Simulation summary

Crystal & Space group & Case & Method & Result \\
\hline
Al2 Ga1 P2 Sb1 & No. 44 & - & PET-OMAD-S+D3(BJ) (machine-learned potential) & lowest zone-centre optic mode frequency (negative when imaginary) 64.68 cm-1; average lattice thermal conductivity at room temperature 21.50 W/(m K); average lattice thermal conductivity of the isotopically pure crystal at room temperature 21.86 W/(m K) \\
Cd3 Mg1 Se6 Zn2 & No. 156 & (11-20) in-plane biaxial strain of +1.6% & PET-OMat-S (machine-learned potential) & lowest zone-centre optic mode frequency (negative when imaginary) 24.02 cm-1 \\